r²SCAN+rVV10 shifted to the HSE06 gap predicts that Cs3La2PuS6 [No. 12] has a refractive index at 589 nm nearly normal to the ab plane of 2.07, a principal refractive index at 589 nm (4° from a) of 2.18 and an index of refraction along b at a wavelength of 589 nm of 2.19. r²SCAN+rVV10 predicts that K3YU2Te6 [No. 12] has an energy above the convex hull of 2 meV per atom, a cohesive energy (E_coh) of 4.23 eV/atom, a calculated density of 5.50 g cm⁻³ and a formation energy with SOC of -1.356 eV/atom. WC predicts that substitutional La on the Sr site in orthorhombic SrCuO2 (1 in 8) (remark: doubtful: it includes the strain energy of another functional's geometry) has a substitution energy of -1.48 eV. DFT-r2SCAN predicts that Y4Mg3Rh [P4/mmm] has a main component V_zz of the EFG tensor at Rh of -1.84 ×10²¹ V/m² and a quadrupole asymmetry parameter for rhodium of 0.00. DFT-r2SCAN predicts that a (001)-oriented surface of LaBiO4 [No. 15] (6.2 Å film) has a surface ionization energy of 5.68 eV. DFT-r2SCAN gives AgGe2AsS6 [No. 15] an effective mass of electrons of 1.20 mₑ. rVV10 gives BiSb3P4Se4 [P1] (on the lattice of BiSb3P4S4) a lowest zone-center optical phonon frequency (negative if imaginary) of 25.39 1/cm. DFT-r2SCAN gives BiZnO3 [No. 146] a percent change in lattice parameter a per 1% change in volume of 0.26 and a per cent change in c-axis length for a unit-cell volume change of 1 per cent of 0.48. DFT-HSE06 gives K2FePuO6 [Fm-3m] a calculated minimum direct energy gap of 2.55 eV. r²SCAN+rVV10 and r²SCAN predicts that MgCdSeS [P3m1] has an elastic modulus c11 of 79.1 GPa, an elastic modulus c12 of 47.1 GPa, an elastic modulus c13 of 40.4 GPa, an elastic modulus c33 of 88.3 GPa, an elastic modulus c44 of 14.5 GPa and an elastic modulus c14 of -1.0 GPa. DFT-HSE06 gives SiSb4Se7 [P-3m1] a calculated minimum direct energy gap of 0.376 eV. r²SCAN + spin-orbit coupling predicts that NbNiB2 [No. 62] (remark: The undoped crystal's own electrons and holes change the coefficient by 10 μV/K or more up to 10²¹ per cm³ at 300 K, up to 10²¹ at 600 K and up to 10²¹ at 900 K, and the second set's often at heavier doping and lower temperature too. Those values, of which some even have their sign reversed, hang on the overlap, and on giving electrons and holes the same relaxation time. r2SCAN can close a real gap) has an undoped Seebeck coefficient at 300 K of -2 μV K⁻¹.